At the r²SCAN level, K2Pd3S4 (space group Fddd, no. 70) shows an isochoric heat capacity C_V at T = 50 K of 73.8 J/(mol K), an isochoric heat capacity C_V at T = 100 K of 135.0 J/(mol K), an isochoric heat capacity C_V at T = 200 K of 190.8 J/(mol K), an isochoric heat capacity C_V at T = 298 K of 207.9 J/(mol K), an isochoric heat capacity C_V at T = 600 K of 220.5 J/(mol K) and an isochoric heat capacity C_V at T = 1000 K of 223.2 J/(mol K).
At the r²SCAN level, Ca(OH)Cl (space group P63mc, no. 186) shows an isochoric heat capacity C_V at T = 50 K of 15.6 J/(mol K), an isochoric heat capacity C_V at T = 100 K of 38.8 J/(mol K), an isochoric heat capacity C_V at T = 200 K of 63.2 J/(mol K), an isochoric heat capacity C_V at T = 298 K of 74.8 J/(mol K), an isochoric heat capacity C_V at T = 600 K of 86.4 J/(mol K) and an isochoric heat capacity C_V at T = 1000 K of 90.4 J/(mol K).
According to r²SCAN, Ca2YSbO6 (space group Pc, no. 7) has an isochoric heat capacity C_V at T = 50 K of 28 J/(mol K), an isochoric heat capacity C_V at T = 100 K of 80 J/(mol K), an isochoric heat capacity C_V at T = 200 K of 157 J/(mol K), an isochoric heat capacity C_V at T = 298 K of 195 J/(mol K), an isochoric heat capacity C_V at T = 600 K of 233 J/(mol K) and an isochoric heat capacity C_V at T = 1000 K of 243 J/(mol K).
At the r²SCAN level, HgBeSe2 (space group Pna21) shows an isochoric heat capacity C_V at T = 50 K of 34.8 J/(mol K), an isochoric heat capacity C_V at T = 100 K of 58.8 J/(mol K), an isochoric heat capacity C_V at T = 200 K of 80.4 J/(mol K), an isochoric heat capacity C_V at T = 298 K of 89.2 J/(mol K), an isochoric heat capacity C_V at T = 600 K of 96.8 J/(mol K) and an isochoric heat capacity C_V at T = 1000 K of 98.8 J/(mol K).
According to r²SCAN, monoclinic Pt3Si has an isochoric heat capacity C_V at T = 50 K of 37.6 J/(mol K), an isochoric heat capacity C_V at T = 100 K of 66.4 J/(mol K), an isochoric heat capacity C_V at T = 200 K of 87.2 J/(mol K), an isochoric heat capacity C_V at T = 298 K of 93.6 J/(mol K), an isochoric heat capacity C_V at T = 600 K of 98.0 J/(mol K) and an isochoric heat capacity C_V at T = 1000 K of 99.2 J/(mol K).
According to r²SCAN, beta-SrAl2O4 (space group P63, no. 173) has an isochoric heat capacity C_V at T = 50 K of 22.4 J/(mol K), an isochoric heat capacity C_V at T = 100 K of 51.8 J/(mol K), an isochoric heat capacity C_V at T = 200 K of 94.5 J/(mol K), an isochoric heat capacity C_V at T = 298 K of 121.8 J/(mol K), an isochoric heat capacity C_V at T = 600 K of 156.1 J/(mol K) and an isochoric heat capacity C_V at T = 1000 K of 167.3 J/(mol K). As measured, SrAl2O4 (P21) has a heat capacity of 119.03 J/(mol K) (298 K).
At the r²SCAN level, MgHfN2 (space group I41/amd, no. 141) shows an isochoric heat capacity C_V at T = 50 K of 9.6 J/(mol K), an isochoric heat capacity C_V at T = 100 K of 27.6 J/(mol K), an isochoric heat capacity C_V at T = 200 K of 58.4 J/(mol K), an isochoric heat capacity C_V at T = 298 K of 75.6 J/(mol K), an isochoric heat capacity C_V at T = 600 K of 92.4 J/(mol K) and an isochoric heat capacity C_V at T = 1000 K of 96.8 J/(mol K).
According to r²SCAN, BaPtSn3 (space group I4mm, no. 107) has an isochoric heat capacity C_V at T = 50 K of 65.5 J/(mol K), an isochoric heat capacity C_V at T = 100 K of 102.5 J/(mol K), an isochoric heat capacity C_V at T = 200 K of 118.5 J/(mol K), an isochoric heat capacity C_V at T = 298 K of 122.0 J/(mol K), an isochoric heat capacity C_V at T = 600 K of 124.0 J/(mol K) and an isochoric heat capacity C_V at T = 1000 K of 124.5 J/(mol K).
According to r²SCAN, IrF3 (space group R-3c, no. 167) has an isochoric heat capacity C_V at T = 50 K of 14.4 J/(mol K), an isochoric heat capacity C_V at T = 100 K of 35.6 J/(mol K), an isochoric heat capacity C_V at T = 200 K of 64.4 J/(mol K), an isochoric heat capacity C_V at T = 298 K of 79.2 J/(mol K), an isochoric heat capacity C_V at T = 600 K of 93.6 J/(mol K) and an isochoric heat capacity C_V at T = 1000 K of 97.6 J/(mol K).
At the r2SCAN+U level, Sm2MnTiO6 (space group P21/c, no. 14) shows an isochoric heat capacity C_V at T = 50 K of 33 J/(mol K), an isochoric heat capacity C_V at T = 100 K of 85 J/(mol K), an isochoric heat capacity C_V at T = 200 K of 162 J/(mol K), an isochoric heat capacity C_V at T = 298 K of 200 J/(mol K), an isochoric heat capacity C_V at T = 600 K of 235 J/(mol K) and an isochoric heat capacity C_V at T = 1000 K of 244 J/(mol K).
According to r²SCAN, YRh3B2 (space group P6/mmm, no. 191) has an isochoric heat capacity C_V at T = 50 K of 34.2 J/(mol K), an isochoric heat capacity C_V at T = 100 K of 73.2 J/(mol K), an isochoric heat capacity C_V at T = 200 K of 112.8 J/(mol K), an isochoric heat capacity C_V at T = 298 K of 129.6 J/(mol K), an isochoric heat capacity C_V at T = 600 K of 144.0 J/(mol K) and an isochoric heat capacity C_V at T = 1000 K of 147.6 J/(mol K).
At the r2SCAN+rVV10 level, Sr3CaS4 (space group P4/mmm) shows an isochoric heat capacity C_V at T = 50 K of 50.4 J/(mol K), an isochoric heat capacity C_V at T = 100 K of 124.0 J/(mol K), an isochoric heat capacity C_V at T = 200 K of 174.4 J/(mol K), an isochoric heat capacity C_V at T = 298 K of 187.2 J/(mol K), an isochoric heat capacity C_V at T = 600 K of 196.8 J/(mol K) and an isochoric heat capacity C_V at T = 1000 K of 198.4 J/(mol K).